Simulation summary

orthorhombic Dy2Tl (space group Pmmn)
functional: r2SCAN
modulus of elasticity in shear: 28.1 GPa
tensile modulus: 72.7 GPa
Poisson ratio (ν): 0.30
density: 10.6 g/cm3
bulk modulus B: 59.0 GPa
universal anisotropy index (5G_V/GR + KV/KR − 6): 0.79

3R-ZrCl2
functional: r2SCAN+rVV10
modulus of elasticity in shear: 25.4 GPa
tensile modulus: 62.8 GPa
Poisson ratio (ν): 0.24
density: 4.19 g/cm3
bulk modulus B: 32.1 GPa
universal anisotropy index (5G_V/GR + KV/KR − 6): 5.7

tetragonal La2PdAgAs2O2 (space group P-4m2)
functional: r2SCAN
modulus of elasticity in shear: 35.9 GPa
tensile modulus: 94.3 GPa
Poisson ratio (ν): 0.31
density: 7.32 g/cm3
bulk modulus B: 80.8 GPa
universal anisotropy index (5G_V/GR + KV/KR − 6): 0.53

triclinic C17H13FO2 (space group P-1)
functional: r2SCAN+rVV10
modulus of elasticity in shear: 4.7 GPa
tensile modulus: 12.6 GPa
Poisson ratio (ν): 0.34
density: 1.47 g/cm3
bulk modulus B: 12.5 GPa
universal anisotropy index (5G_V/GR + KV/KR − 6): 4.8

orthorhombic Y3RuB7 (space group Cmcm)
functional: r2SCAN
modulus of elasticity in shear: 151 GPa
tensile modulus: 353 GPa
Poisson ratio (ν): 0.17
density: 5.70 g/cm3
bulk modulus B: 177 GPa
universal anisotropy index (5G_V/GR + KV/KR − 6): 0.04

HoNiBi (space group F-43m)
functional: r2SCAN
modulus of elasticity in shear: 57.0 GPa
tensile modulus: 141 GPa
Poisson ratio (ν): 0.24
density: 10.9 g/cm3
bulk modulus B: 91.0 GPa
universal anisotropy index (5G_V/GR + KV/KR − 6): 0.19

trigonal Sn2Sb2Se5 (space group P-3m1)
functional: r2SCAN+rVV10
modulus of elasticity in shear: 24.4 GPa
tensile modulus: 61.0 GPa
Poisson ratio (ν): 0.25
density: 5.98 g/cm3
bulk modulus B: 38.4 GPa
universal anisotropy index (5G_V/GR + KV/KR − 6): 1.3

triclinic Mg4FeO5 (space group P-1)
functional: r2SCAN+U
modulus of elasticity in shear: 116 GPa
tensile modulus: 283 GPa
Poisson ratio (ν): 0.22
density: 4.08 g/cm3
bulk modulus B: 168 GPa
universal anisotropy index (5G_V/GR + KV/KR − 6): 0.10
measured: Mg0.8Fe0.2O (alloy, rock-salt, Fm-3m): bulk modulus = 158 GPa (300 K, isothermal, second-order Birch-Murnaghan fit, X-ray diffraction)

monoclinic Ag2TeSe2S (space group Cc)
functional: r2SCAN+rVV10
modulus of elasticity in shear: 10.7 GPa
tensile modulus: 27.3 GPa
Poisson ratio (ν): 0.27
density: 6.24 g/cm3
bulk modulus B: 10.4 GPa
universal anisotropy index (5G_V/GR + KV/KR − 6): 5.3

orthorhombic V5Ru6Rh (space group Immm)
functional: r2SCAN
modulus of elasticity in shear: 103 GPa
tensile modulus: 275 GPa
Poisson ratio (ν): 0.33
density: 9.90 g/cm3
bulk modulus B: 273 GPa
universal anisotropy index (5G_V/GR + KV/KR − 6): 0.32

tetragonal LaIr2P2 (space group P4/nmm)
functional: r2SCAN
modulus of elasticity in shear: 91.1 GPa
tensile modulus: 235 GPa
Poisson ratio (ν): 0.29
density: 11.4 g/cm3
bulk modulus B: 185 GPa
universal anisotropy index (5G_V/GR + KV/KR − 6): 0.08

rhombohedral Y4Cu3Ga (space group R-3m)
functional: r2SCAN
modulus of elasticity in shear: 33.8 GPa
tensile modulus: 88.0 GPa
Poisson ratio (ν): 0.30
density: 6.00 g/cm3
bulk modulus B: 73.2 GPa
universal anisotropy index (5G_V/GR + KV/KR − 6): 0.17

orthorhombic Lu3Co (space group Pnma)
functional: r2SCAN
modulus of elasticity in shear: 23 GPa
tensile modulus: 61 GPa

rhombohedral InSnTe (space group R-3m)
functional: r2SCAN+rVV10
modulus of elasticity in shear: 14.9 GPa
tensile modulus: 37.9 GPa
Poisson ratio (ν): 0.27
density: 5.58 g/cm3
bulk modulus B: 26.4 GPa
universal anisotropy index (5G_V/GR + KV/KR − 6): 0.61

tetragonal CaPd9Sn2 (space group P4/mmm)
functional: r2SCAN
modulus of elasticity in shear: 44.5 GPa
tensile modulus: 121 GPa
Poisson ratio (ν): 0.36
density: 10.4 g/cm3
bulk modulus B: 141 GPa
universal anisotropy index (5G_V/GR + KV/KR − 6): 1.2

monoclinic BaSbBr (space group P21/m)
functional: r2SCAN+rVV10
modulus of elasticity in shear: 22.0 GPa
tensile modulus: 54.6 GPa
Poisson ratio (ν): 0.24
density: 5.55 g/cm3
bulk modulus B: 34.9 GPa
universal anisotropy index (5G_V/GR + KV/KR − 6): 0.43

rhombohedral MgScAlO4 (space group R3m)
functional: r2SCAN
modulus of elasticity in shear: 81 GPa
tensile modulus: 211 GPa

SrCaCu4Al2 (space group P-6m2)
functional: r2SCAN
modulus of elasticity in shear: 32.3 GPa
tensile modulus: 82.2 GPa
Poisson ratio (ν): 0.27
density: 4.48 g/cm3
bulk modulus B: 57.1 GPa
universal anisotropy index (5G_V/GR + KV/KR − 6): 2.4

tetragonal Ti2WPt (space group P4/mmm)
functional: r2SCAN
modulus of elasticity in shear: 64.7 GPa
tensile modulus: 176 GPa
Poisson ratio (ν): 0.36
density: 12.6 g/cm3
bulk modulus B: 207 GPa
universal anisotropy index (5G_V/GR + KV/KR − 6): 0.76

monoclinic AgCuSe (space group Cm)
functional: r2SCAN+rVV10
modulus of elasticity in shear: 14.5 GPa
tensile modulus: 39.1 GPa
Poisson ratio (ν): 0.35
density: 6.90 g/cm3
bulk modulus B: 40.6 GPa
universal anisotropy index (5G_V/GR + KV/KR − 6): 3.3
measured: AgCuSe (eucairite, orthorhombic): density = 7.887 g/cm³ (298 K, X-ray density)

rhombohedral Ag3Mn3TiS8 (space group R-3m)
functional: r2SCAN
modulus of elasticity in shear: 14.4 GPa
tensile modulus: 40.6 GPa
Poisson ratio (ν): 0.41
density: 4.76 g/cm3
bulk modulus B: 71.6 GPa
universal anisotropy index (5G_V/GR + KV/KR − 6): 9.0

Ti8TaBi2 (space group C2/m)
functional: r2SCAN
modulus of elasticity in shear: 54.6 GPa
tensile modulus: 141 GPa
Poisson ratio (ν): 0.29
density: 7.99 g/cm3
bulk modulus B: 111 GPa
universal anisotropy index (5G_V/GR + KV/KR − 6): 0.72

rhombohedral V3MoO6 (space group R3)
functional: r2SCAN+U
modulus of elasticity in shear: 62.3 GPa
tensile modulus: 170 GPa
Poisson ratio (ν): 0.37
density: 5.40 g/cm3
bulk modulus B: 216 GPa
universal anisotropy index (5G_V/GR + KV/KR − 6): 0.43

tetragonal MgHg2CoTe4 (space group I-42m)
functional: r2SCAN+rVV10
modulus of elasticity in shear: 14 GPa
tensile modulus: 39 GPa